Calculated properties

W2Mo2Ir3Pt (space group Cmm2) by PET-OMat-S (machine-learned potential) (remark: without LO-TO splitting) => highest-frequency Γ mode without LO–TO splitting 226 cm^-1
Rh₂Sb₂Sr (space group C2/m, No. 12) by r²SCAN => avg. Im ε_inter for λ from 800 to 2500 nm 18
Cl₆CrTiTl (space group C2/c, No. 15) by r2SCAN+U+rVV10 => opposite-spin valence band edge below the VBM 1.68 eV, onset of opposite-spin states above the bottom of the conduction band 0.62 eV
CuS₃ScSr (space group Cmcm, No. 63), dysprosium dopant on a strontium site (Dy_{Sr}) by r2SCAN with HSE06 band edges (remark: 4f levels left out) => (0/1+) thermodynamic transition level above the valence band edge 1.85 eV, donor ionization energy (0/1+) 0.03 eV
tellurium dioxide (space group Fdd2, No. 43), conduction electrons by r2SCAN + SOC => Seebeck coefficient at 300 K and a carrier concentration of 1e+18 cm⁻³ -450 μV/K, Seebeck coefficient at 300 K and a carrier concentration of 1e+19 cm⁻³ -257 μV/K, Seebeck coefficient at 300 K and a carrier concentration of 1e+20 cm⁻³ -99 μV/K, Seebeck coefficient at 300 K and a carrier concentration of 1e+21 cm⁻³ -56 μV/K
HfMgZn₂ (space group Fm3̄m, No. 225) by r2SCAN+SOC => E_form -0.15 eV atom⁻¹
chalcopyrite BCuSe₂ (space group I4̄2d, No. 122), evaluated at temperature T = 600 K by r²SCAN => phonon thermal conductivity along the a axis 3.3 W m⁻¹ K⁻¹, κph ∥ b 3.3 W m⁻¹ K⁻¹, lattice thermal conductivity κl in the c direction 3.6 W m⁻¹ K⁻¹
Fe₄HfSb (space group F4̄3m, No. 216) by r²SCAN => interband imaginary permittivity ε″ at 0.5 eV 35, interband imaginary permittivity ε″ at 0.75 eV 35, interband imaginary permittivity ε″ at 1 eV 50, interband imaginary permittivity ε″ at 1.25 eV 49, interband imaginary permittivity ε″ at 1.5 eV 40, interband imaginary permittivity ε″ at 2 eV 29
BaCaIn2AsP (space group C2/m) by MACE-MPA-0 (machine-learned potential) => bulk modulus K 32 GPa
As₄BeMgPbSi (space group C2, No. 5) by GGA-PBEsol => E_form -0.11 eV atom⁻¹
SrLu2O4 (space group Cmcm) by r²SCAN => E_form -3.60 eV atom⁻¹
monoclinic KYW by r²SCAN => phonon contribution to the Helmholtz free energy (T = 50 K) 68 meV/atom, phonon contribution to the Helmholtz free energy (T = 100 K) 67 meV/atom, phonon contribution to the Helmholtz free energy (T = 200 K) 56 meV/atom, phonon contribution to the Helmholtz free energy (T = 298 K) 38 meV/atom, phonon contribution to the Helmholtz free energy (T = 600 K) -52 meV/atom, phonon contribution to the Helmholtz free energy (T = 1000 K) -226 meV/atom
double perovskite Ba₂CaO₆Te, hole transport by HSE06 + SOC => Seebeck coefficient at 600 K and a carrier concentration of 1e+18 cm⁻³ 820 μV/K, Seebeck coefficient at 600 K and a carrier concentration of 1e+19 cm⁻³ 622 μV/K, Seebeck coefficient at 600 K and a carrier concentration of 1e+20 cm⁻³ 424 μV/K, Seebeck coefficient at 600 K and a carrier concentration of 1e+21 cm⁻³ 227 μV/K
Ga₅O₁₂Tl₃ (space group Ia3̄d, No. 230) by r²SCAN => total magnetic moment per atom 0.00 Bohr magnetons per atom
Sr4ZnAu (space group P4/mmm) by MACE-MPA-0 (machine-learned potential) => lowest zone-center optical phonon frequency (negative if imaginary) 19.96 cm^-1
Ca₂La₃Ru (space group Immm, No. 71) by r²SCAN (remark: metallic, and in good metals electrons carry most of the heat) => Pugh's ductility index (B/G) 1.80, longitudinal sound velocity vL 2.93 km s⁻¹, shear sound velocity 1.65 km s⁻¹, average sound speed v_avg 1.84 km s⁻¹, Debye characteristic temperature 163 K, minimum phonon thermal conductivity 0.31 W m⁻¹ K⁻¹
Ba₃FeO₄ (space group R3̄c, No. 167), aluminum dopant on an iron site (Al_{Fe}), 1 of 4 replaced by GGA-PBEsol => calculated widest gap in the density of states around EF 1.052 eV, calculated electronic gap between occupied and empty levels 0.000 eV
Sc6BiP2S3 (space group C2/m) by r²SCAN => E_form -1.74 eV atom⁻¹
B₄NiZr (space group Cmmm, No. 65) by GGA-PBEsol => average volume per atom 8.7 A^3/atom
AgRhSc₆ (space group I4/mmm, No. 139) by r²SCAN => total magnetic moment per atom 0.00 Bohr magnetons per atom
CoFeIn (space group P6₃/mmc, No. 194) by r²SCAN => total magnetic moment per atom 1.39 Bohr magnetons per atom
silver gallium telluride (space group I4̄2d, No. 122), missing silver atom (v_{Ag}) by r2SCAN+rVV10 with HSE06 band edges => acceptor ionization energy (1-/0) 0.03 eV
AlBi₂O₆Ti (space group R3, No. 146) by MACE-MPA-0 (machine-learned potential) => bulk modulus K 114 GPa
hexagonal tantalum disilicide, titanium dissolved at low concentration by r²SCAN (remark: it replaces Ta; with a chemical potential of -1.38 eV for the replaced atom) => ΔH_sol (elemental solute reference) -1.72 eV
AlCuLaSi₂ (space group I4̄m2, No. 119) by MACE-MPA-0 (machine-learned potential) => lowest zone-center optical phonon frequency (negative if imaginary) 64.02 cm^-1
wurtzite boron phosphide, evaluated at temperature T = 600 K by r²SCAN => κ_lat 160 W m⁻¹ K⁻¹, lattice thermal conductivity κl in the absence of isotopic disorder 160 W m⁻¹ K⁻¹, lattice thermal conductivity κL for 100 nm grains 62 W m⁻¹ K⁻¹, thermal diffusivity of the lattice 52 mm²/s, volumetric specific heat at constant volume 3.03 MJ/(m³ K), Cv-weighted anharmonic phonon linewidth as % of frequency 0.41
AsFHg₂O₄ (space group C2/c, No. 15), missing arsenic atom (v_{As}) by HSE => (1+/2+) thermodynamic transition level above the valence band edge 1.39 eV, (1+/2+) thermodynamic transition level below the conduction band edge 0.81 eV, (0/1+) thermodynamic transition level above the valence band edge 1.64 eV, donor ionization energy (0/1+) 0.57 eV, acceptor ionization energy (1-/0) 1.97 eV, (1-/0) thermodynamic transition level below the conduction band edge 0.24 eV
H₅MnSc (space group C2/c, No. 15) by GGA-PBEsol => lowest zone-center optical phonon frequency (negative if imaginary) -295.0 cm^-1
AsLaPt₃ (space group P4/nmm, No. 129) by r²SCAN => calculated band-gap energy (incl. SOC) 0.00 eV
Br₃ClTl₂Zn (space group P2₁/m, No. 11) by r²SCAN => bandgap (r2SCAN, SOC not included) 3.70 eV
Ba3Al10GeO20 (space group C2/m), at 600 K by r²SCAN => phonon thermal conductivity along the a axis 3.0 W m⁻¹ K⁻¹, κph ∥ b 2.5 W m⁻¹ K⁻¹, lattice thermal conductivity κl in the c direction 3.4 W m⁻¹ K⁻¹
Ag₄GaMg₂ (space group P1, No. 1) by r²SCAN => density of states at the Fermi level 0.27 per eV per atom